formula & space group & case & method & remark & cleavage energy [J/m2] \\
\hline
HgPBr & Cm, no. 8 & nanosheet, 5 layers & PBE+D3(BJ) & - & 0.45 \\
BiSbSeTe2 & P2/m & sheet, 3 layers & r2SCAN+D3(BJ) & - & 0.30 \\
GeSb2S2Te2 & R3m, no. 160 & nanosheet, 2 layers & optB88-vdW & - & 0.86 \\
bismuth telluride (Bi2Te3) & R-3m, no. 166 & nanosheet, 3 layers & PET-MAD-S 1.6+D3(BJ) (machine-learned potential) & - & 0.33 \\
GeSb2Se4 & R3m, no. 160 & nanosheet, 2 layers & DFT-LDA & - & 0.37 \\
niobium molybdenum sulfide (NbMoS4) & C2/m, no. 12 & nanosheet, 2 layers & PBE+D3(BJ) & - & 0.60 \\
InSbSTe2 & R3m & sheet, 1 layer & MACE-MPA-0+D3(BJ) (machine-learned potential) & - & 0.45 \\
Zn3SiSe & P3m1, no. 156 & nanosheet, 3 layers & DFT-LDA & - & 0.46 \\
ε-InSe & P-6m2 & sheet, 3 layers & PET-OMAD-S+D3(BJ) (machine-learned potential) & - & 0.51 \\
HfSSe & C2/m, no. 12 & nanosheet, 2 layers & PET-MAD-S 1.6+D3(BJ) (machine-learned potential) & - & 0.34 \\
GeSSe & P3m1, no. 156 & nanosheet, 2 layers & PBE+D3(BJ) & - & 0.38 \\
alpha-GeSe & - & nanosheet, 2 layers & rev-vdW-DF2 & doubtful & 0.48 \\
ordered Hf0.8Zr0.2S2 & C2/m, no. 12 & nanosheet, 2 layers & PBE+D3(BJ) & - & 0.42 \\
InTeI & P21/c & sheet, 2 layers & PBE+D3(BJ) & - & 0.25 \\
Sn2GeSe6 & C2/m & sheet, 2 layers & MACE-MPA-0+D3(BJ) (machine-learned potential) & - & 0.38 \\
Bi2Sb2SeTe5 & Pm, no. 6 & nanosheet, 1 layer & PET-OMat-S+D3(BJ) (machine-learned potential) & - & 0.37 \\
C & R-3m, no. 166 & nanosheet, 2 layers & rev-vdW-DF2 & - & 0.39 \\
m-GaTe & - & nanosheet, 1 layer & MACE-MPA-0+D3(BJ) (machine-learned potential) & - & 0.33 \\
Sb2Se3 & Pnma, no. 62 & nanosheet, 2 layers & PET-OMAD-S+D3(BJ) (machine-learned potential) & - & 0.85 \\
CdI2-type GeI2 & P-3m1, no. 164 & nanosheet, 3 layers & rev-vdW-DF2 & - & 0.24 \\
4H-CdI2 & - & nanosheet, 1 layer & DFT-LDA & - & 0.13 \\
delta-GaSe & - & nanosheet, 2 layers & PET-OMat-S+D3(BJ) (machine-learned potential) & - & 0.30 \\
MoSTe & R3m & sheet, 1 layer & PET-OMat-S+D3(BJ) (machine-learned potential) & - & 0.64 \\
4H-SnS2 & - & nanosheet, 3 layers & PET-OMAD-S+D3(BJ) (machine-learned potential) & - & 0.53 \\